We ran r²SCAN on Si₂BP (I4̄2d) (remark: signs depend on the cell's orientation) and found that its piezo coefficient d14 is 1.5 pC/N and its piezo coefficient d36 is 1.8 pC/N.
When Ga₄SnS₇ (Pc) is calculated with r²SCAN (remark: signs depend on the cell's orientation), the piezo coefficient d31 is -1.4 pC/N, the piezo coefficient d32 is 3.0 pC/N, the piezo coefficient d33 is -4.2 pC/N and the piezo coefficient d35 is -5.5 pC/N.
We ran r²SCAN+rVV10 and r²SCAN on Au2GeS3 (Cmc21) (remark: signs depend on the cell's orientation) and found that its piezo coefficient d15 is 2.4 pC/N, its piezo coefficient d24 is -2.2 pC/N, its piezo coefficient d31 is 1.4 pC/N, its piezo coefficient d32 is -1.7 pC/N and its piezo coefficient d33 is 2.5 pC/N.
When BaAgB₃S₆ (Cc) is calculated with r²SCAN (remark: signs depend on the cell's orientation), the piezo coefficient d31 is -3.5 pC/N, the piezo coefficient d32 is 0.4 pC/N, the piezo coefficient d33 is 2.7 pC/N and the piezo coefficient d35 is 3.5 pC/N.